DFT results

Task: estimate the r2SCAN+rVV10 result for SnGeO₄ (P2/c, no. 13).
Answer: conventional cell volume 251.3 Å³ and number of formula units Z 4

Q: What does r2SCAN+D3(BJ) give for Sb₈S₆TeSe₅ (Pm, no. 6)?
A: The cell volume is 530.3 Å³ and the number of formula units Z is 1.

Task: estimate the PET-OMAD-S (machine-learned potential) result for Au₂AgAl (Cmmm, no. 65).
Answer: unit cell volume 131.1 Å³ and number of formula units Z 2

Task: estimate the SOGGA result for SrZnGe₂O₆ (R-3, no. 148).
Answer: unit cell volume (hexagonal axes) 395.7 Å³ and number of formula units Z 3